Computed values

According to r2SCAN with HSE06 band edges, P vacancy in NdPS (Pnma) (in the growth that favours it most) has a formation energy with Fermi level in mid gap of 1.32 eV.
At the r2SCAN+rVV10 with HSE06 band edges level, S on Se's site in MgCd2Se2S (Cmc21) (in the growth that favours it most) shows a formation energy with Fermi level in mid gap of 0.00 eV.
According to r2SCAN with HSE06 band edges, a substitutional lanthanum impurity at the calcium site in calcium indium fluoride (CaInF5) (C2/c, No. 15) (in the growth that favours it most) has a formation energy with Fermi level in mid gap of -1.19 eV.
At the r2SCAN with HSE06 band edges level, Pr on Ca's site in CaGa2O4 (Pna21) (site 4a at 0.11 0.0 0, in the growth that favours it most) shows a formation energy with Fermi level in mid gap of -1.13 eV.
At the r2SCAN with HSE06 band edges level, a molybdenum vacancy in double perovskite Sr2MgMoO6 (I4/m, No. 87) (in the growth that favours it most) (remark: further charges may be stable) shows a formation energy with Fermi level in mid gap of 6.64 eV.
At the r2SCAN with HSE06 band edges level, a substitutional magnesium impurity at the lutetium site in Lu2SiO5 (P21/c, No. 14) (site 4e at 0.03 0.12 0.23, in the growth that favours it most) (remark: further charges may be stable) shows a formation energy with Fermi level in mid gap of -0.26 eV.
At the r2SCAN with HSE06 band edges level, a substitutional vanadium impurity at the copper site in AgCuCdSiS4 (I-4, No. 82) (in the growth that favours it most) shows a formation energy with Fermi level in mid gap of 1.86 eV.
According to r2SCAN with HSE06 band edges, Ti vacancy in baddeleyite-type TiO2 (P21/c) (in the growth that favours it most) (remark: further charges may be stable) has a formation energy with Fermi level in mid gap of 4.25 eV.
According to r2SCAN with HSE06 band edges, a sulfur vacancy in Ag4CdSi2S7 (Cc, No. 9) (site 4a at 0.43 0.28 0.94, in the growth that favours it most) (remark: further charges may be stable) has a formation energy with Fermi level in mid gap of 1.77 eV.
According to r2SCAN with HSE06 band edges, a substitutional holmium impurity at the zirconium site in scheelite-type ZrGeO4 (in the growth that favours it most) (remark: further charges may be stable) has a formation energy with Fermi level in mid gap of 0.09 eV.
According to r2SCAN with HSE06 band edges, Br on Se's site in MgBeSe2 (I-42d) (in the growth that favours it most) (remark: further charges may be stable) has a formation energy with Fermi level in mid gap of 0.65 eV.
At the r2SCAN+rVV10 with HSE06 band edges level, antimony at a substitutional site in gray Se (in the growth that favours it most) (remark: further charges may be stable) shows a formation energy with Fermi level in mid gap of 0.85 eV.